Computed values

Sb4SSe3Te2 [R3m] / HSE06+D3 / volume of the unit cell (hexagonal axes, 30 atoms): 846.4 Å³
WRh3 [P63/mmc] / DFT (r2SCAN) / volume of the unit cell: 112.3 Å³ / number of atoms in the cell: 8 / volume per atom: 14.04 Å³
KNaO6At2 [R3] / DFT (LDA) / volume of the unit cell (hexagonal axes): 454.9 Å³ / number of atoms in the cell: 30 / volume per atom: 15.16 Å³
galena (PbS) [Fm-3m] / RPBE / volume of the unit cell: 223.9 Å³ / number of atoms in the cell: 8
Dy3Rh4Ge13 [Pm-3n] / DFT (r2SCAN) / volume of the unit cell: 717.6 Å³ / number of formula units Z: 2
SnGe [P63/mmc] / GFN1-xTB (tight binding) / volume of the unit cell (4 atoms): 85.34 Å³
KSi3AsSe5 [P1] / DFT (r2SCAN) / volume of the unit cell: 266.3 Å³ / number of atoms in the cell: 10
Ta2O5 [Cmmm] / MACE-MPA-0 (machine-learned potential) / volume of the unit cell (Z = 2): 198.8 Å³
Ga5C3N [P63mc] / PET-MAD-S 1.6+D3(BJ) (machine-learned potential) / volume of the unit cell: 217.2 Å³ / number of formula units Z: 2
SbB3O6 [Cc] / DFT (r2SCAN) / volume of the unit cell (40 atoms): 628.0 Å³ / volume per atom: 15.70 Å³
CoPtCu10 [C2/m] / hybrid DFT (HSE06) / volume of the unit cell: 296.6 Å³ / number of atoms in the cell: 24 / volume per atom: 12.36 Å³
Na2Ca6Mn8Si15H3O42(BO3) [P1] / r2SCAN+U / volume of the unit cell (Z = 1): 925.6 Å³